First-principles data

Ag8AuF6 in P-3 / r2SCAN / energy above hull: 107 meV/atom / cohesive energy: 2.97 eV/atom / states at Fermi level: 0.11 per eV per atom / unenhanced Sommerfeld coefficient: 3.9 mJ/(mol K²) / density: 8.38 g/cm³ / formation energy with spin-orbit coupling: -0.852 eV/atom
tetragonal LaPtCuGa2 in P4/nmm / r2SCAN / energy above hull: 13 meV/atom / cohesive energy: 4.63 eV/atom / states at Fermi level: 0.63 per eV per atom / unenhanced Sommerfeld coefficient: 7.40 mJ/(mol K²) / density: 9.36 g/cm³ / formation energy with spin-orbit coupling: -0.792 eV/atom
tetragonal TiFePt6 in P4/mmm / r2SCAN / energy above hull: 0.0 meV/atom / cohesive energy: 6.06 eV/atom / states at Fermi level: 0.48 per eV per atom / unenhanced Sommerfeld coefficient: 9.04 mJ/(mol K²) / density: 17.81 g/cm³ / formation energy with spin-orbit coupling: -0.609 eV/atom
tetragonal ScV2Pd9 in P4/mmm / r2SCAN / energy above hull: 2 meV/atom / cohesive energy: 4.66 eV/atom / states at Fermi level: 0.52 per eV per atom / unenhanced Sommerfeld coefficient: 14.8 mJ/(mol K²) / density: 10.23 g/cm³
monoclinic Hf2ZnSi2 in C2/m / r2SCAN / energy above hull: 70 meV/atom / cohesive energy: 5.32 eV/atom / states at Fermi level: 0.24 per eV per atom / unenhanced Sommerfeld coefficient: 2.75 mJ/(mol K²) / density: 9.75 g/cm³ / formation energy with spin-orbit coupling: -0.618 eV/atom
tetragonal Y2ScGa in P4/mmm / r2SCAN / energy above hull: 122 meV/atom / cohesive energy: 4.09 eV/atom / states at Fermi level: 0.56 per eV per atom / unenhanced Sommerfeld coefficient: 5.24 mJ/(mol K²) / density: 4.61 g/cm³
orthorhombic Ca2La3Ru in Immm / r2SCAN / energy above hull: 46 meV/atom / cohesive energy: 3.84 eV/atom / states at Fermi level: 1.18 per eV per atom / unenhanced Sommerfeld coefficient: 16.74 mJ/(mol K²) / density: 4.34 g/cm³
monoclinic Cr2Rh3Pt4 in C2/m / r2SCAN / energy above hull: 47 meV/atom / cohesive energy: 5.34 eV/atom / states at Fermi level: 1.11 per eV per atom / unenhanced Sommerfeld coefficient: 23.49 mJ/(mol K²) / density: 15.35 g/cm³ / formation energy with spin-orbit coupling: -0.225 eV/atom
BaSrAs in P21/m / r2SCAN+rVV10 / energy above hull: 92 meV/atom / cohesive energy: 3.47 eV/atom / states at Fermi level: 0.32 per eV per atom / unenhanced Sommerfeld coefficient: 2.28 mJ/(mol K²) / density: 3.43 g/cm³
Y4CuTe2Se in P2/m / r2SCAN+rVV10 / energy above hull: 31 meV/atom / cohesive energy: 5.01 eV/atom / states at Fermi level: 0.64 per eV per atom / unenhanced Sommerfeld coefficient: 12.16 mJ/(mol K²) / density: 5.94 g/cm³ / formation energy with spin-orbit coupling: -1.353 eV/atom
tetragonal Ta5Ru4Rh in P4/mmm / r2SCAN / energy above hull: 75 meV/atom / cohesive energy: 7.41 eV/atom / states at Fermi level: 0.76 per eV per atom / unenhanced Sommerfeld coefficient: 18.0 mJ/(mol K²) / density: 14.84 g/cm³ / formation energy with spin-orbit coupling: -0.381 eV/atom
monoclinic EuGdAgTe3 in P21/m / r2SCAN+rVV10 / energy above hull: 0.0 meV/atom / cohesive energy: 4.28 eV/atom / states at Fermi level: 0.15 per eV per atom / unenhanced Sommerfeld coefficient: 2.10 mJ/(mol K²) / density: 7.18 g/cm³ / formation energy with spin-orbit coupling: -1.382 eV/atom
monoclinic CaGa7 in C2/m / r2SCAN / energy above hull: 142 meV/atom / cohesive energy: 2.87 eV/atom / states at Fermi level: 0.29 per eV per atom / unenhanced Sommerfeld coefficient: 5.52 mJ/(mol K²) / density: 5.50 g/cm³
orthorhombic ScNbRu2 in Pmma / r2SCAN / energy above hull: 25 meV/atom / cohesive energy: 6.33 eV/atom / states at Fermi level: 0.28 per eV per atom / unenhanced Sommerfeld coefficient: 2.60 mJ/(mol K²) / density: 8.79 g/cm³
tetragonal CrNi in P4/mmm / r2SCAN / energy above hull: 3 meV/atom / cohesive energy: 4.07 eV/atom / states at Fermi level: 0.80 per eV per atom / unenhanced Sommerfeld coefficient: 3.76 mJ/(mol K²) / density: 7.89 g/cm³
monoclinic Cs5Sb2Br12 in C2/m / r2SCAN+rVV10 / energy above hull: 78 meV/atom / cohesive energy: 2.81 eV/atom / states at Fermi level: 0.34 per eV per atom / unenhanced Sommerfeld coefficient: 15.4 mJ/(mol K²) / density: 3.41 g/cm³ / formation energy with spin-orbit coupling: -1.368 eV/atom
monoclinic Y6SiP2Te3 in C2/m / r2SCAN+rVV10 / energy above hull: 7 meV/atom / cohesive energy: 5.45 eV/atom / states at Fermi level: 0.33 per eV per atom / unenhanced Sommerfeld coefficient: 9.2 mJ/(mol K²) / density: 5.32 g/cm³ / formation energy with spin-orbit coupling: -1.656 eV/atom
cubic Ti3Cu2O in P4132 / r2SCAN / energy above hull: 38 meV/atom / cohesive energy: 5.14 eV/atom / states at Fermi level: 0.67 per eV per atom / unenhanced Sommerfeld coefficient: 9.48 mJ/(mol K²) / density: 6.32 g/cm³
tetragonal BaPdSn2Si in I4mm / r2SCAN / energy above hull: 45 meV/atom / cohesive energy: 4.05 eV/atom / states at Fermi level: 0.32 per eV per atom / unenhanced Sommerfeld coefficient: 3.75 mJ/(mol K²) / density: 6.89 g/cm³ / formation energy with spin-orbit coupling: -0.588 eV/atom
monoclinic Zr2NiP in P21/m / r2SCAN / energy above hull: 0.0 meV/atom / cohesive energy: 5.94 eV/atom / states at Fermi level: 0.59 per eV per atom / unenhanced Sommerfeld coefficient: 5.60 mJ/(mol K²) / density: 6.77 g/cm³
HfZr3Ag2 in P4mm / r2SCAN / energy above hull: 0.0 meV/atom / cohesive energy: 4.96 eV/atom / states at Fermi level: 0.47 per eV per atom / unenhanced Sommerfeld coefficient: 6.66 mJ/(mol K²) / density: 8.76 g/cm³ / formation energy with spin-orbit coupling: -0.102 eV/atom
CaNi8In3 in R3m / r2SCAN / energy above hull: 97 meV/atom / cohesive energy: 3.96 eV/atom / states at Fermi level: 0.83 per eV per atom / unenhanced Sommerfeld coefficient: 23.6 mJ/(mol K²) / density: 8.50 g/cm³
orthorhombic La12Ni5Zn in Immm / r2SCAN / energy above hull: 8 meV/atom / cohesive energy: 4.21 eV/atom / states at Fermi level: 0.85 per eV per atom / unenhanced Sommerfeld coefficient: 36.2 mJ/(mol K²) / density: 6.59 g/cm³
rhombohedral GdTi6Sn4 in R-3m / r2SCAN / energy above hull: 0.0 meV/atom / cohesive energy: 4.60 eV/atom / states at Fermi level: 0.58 per eV per atom / unenhanced Sommerfeld coefficient: 15.0 mJ/(mol K²) / density: 6.82 g/cm³
orthorhombic Fe3Ni4Pt in Pmma / r2SCAN / energy above hull: 51 meV/atom / cohesive energy: 4.92 eV/atom / states at Fermi level: 0.52 per eV per atom / unenhanced Sommerfeld coefficient: 9.84 mJ/(mol K²) / density: 10.59 g/cm³ / formation energy with spin-orbit coupling: -0.135 eV/atom
Ba2MgZn3In4 in P-4m2 / r2SCAN / energy above hull: 62 meV/atom / cohesive energy: 2.37 eV/atom / states at Fermi level: 0.41 per eV per atom / unenhanced Sommerfeld coefficient: 9.7 mJ/(mol K²) / density: 6.00 g/cm³
orthorhombic MgPt2 in Cmcm / r2SCAN / energy above hull: 52 meV/atom / cohesive energy: 5.03 eV/atom / states at Fermi level: 0.44 per eV per atom / unenhanced Sommerfeld coefficient: 3.15 mJ/(mol K²) / density: 14.86 g/cm³ / formation energy with spin-orbit coupling: -0.638 eV/atom
Cu3Zn5 in P4/mmm / r2SCAN / energy above hull: 41 meV/atom / cohesive energy: 2.46 eV/atom / states at Fermi level: 0.22 per eV per atom / unenhanced Sommerfeld coefficient: 4.08 mJ/(mol K²) / density: 8.39 g/cm³
CoInSn in Fddd / r2SCAN / energy above hull: 92 meV/atom / cohesive energy: 3.37 eV/atom / states at Fermi level: 0.50 per eV per atom / unenhanced Sommerfeld coefficient: 3.57 mJ/(mol K²) / density: 8.85 g/cm³ / formation energy with spin-orbit coupling: 0.087 eV/atom
Ni4PtZn in Cmmm / r2SCAN / energy above hull: 64 meV/atom / cohesive energy: 4.44 eV/atom / states at Fermi level: 0.93 per eV per atom / unenhanced Sommerfeld coefficient: 13.14 mJ/(mol K²) / density: 11.61 g/cm³ / formation energy with spin-orbit coupling: -0.141 eV/atom
monoclinic RbTlNpTe3 in P21/m / r2SCAN+rVV10 / energy above hull: 76 meV/atom / cohesive energy: 3.58 eV/atom / states at Fermi level: 0.25 per eV per atom / unenhanced Sommerfeld coefficient: 3.54 mJ/(mol K²) / density: 6.73 g/cm³ / formation energy with spin-orbit coupling: -0.940 eV/atom
monoclinic CoNiP6 in C2/m / r2SCAN / energy above hull: 16 meV/atom / cohesive energy: 4.12 eV/atom / states at Fermi level: 0.46 per eV per atom / unenhanced Sommerfeld coefficient: 8.64 mJ/(mol K²) / density: 4.34 g/cm³